Computed values

Calculations on Cs4SSe in R-3m with PBEsol yield a cell volume (hexagonal axes) of 815.5 Å³ and a number of formula units Z of 3.
With PBE, we obtain for monoclinic CrS a unit cell volume of 121.8 Å³, a number of formula units Z of 4 and a volume per atom of 15.22 Å³.